Calculated properties

With r²SCAN, we obtain for orthorhombic AlTi₃N₅ in Pbam a volume of the conventional unit cell of 343.1 Å³ and a number of atoms in the cell of 36. Calculations on Sr3CoC3P2N in Pm with r²SCAN yield a unit-cell volume (20 atoms) of 419.6 Å³. Calculations on monoclinic Li₄TiVO₆ in C2/c with PBE+U yield a volume of the conventional unit cell of 431.0 Å³, a number of atoms in the cell of 48 and a volume per atom of 8.980 Å³. Calculations on cubic Ti₆PdPt in Pm3̄ with EAM (force field) yield a volume of the conventional unit cell of 138.9 Å³ and a number of formula units Z of 1.